r2SCAN+rVV10 predicts that AgV<sub>2</sub>F<sub>12</sub> [P-1] has a volume of the conventional unit cell (Z = 1) of 191.7 Å³.
PBE+D3 predicts that Ga4AlSbAs4 [I-4m2] has a volume of the conventional unit cell of 494.9 Å³ and a number of formula units Z of 2.
PBEsol gives MnRu<sub>3</sub> [P4/mmm] (remark: doubtful) a volume of the conventional unit cell (4 atoms) of 50.69 Å³.
PBEsol gives AgAl<sub>3</sub> [Pm-3m] a volume of the conventional unit cell (Z = 1) of 65.63 Å³.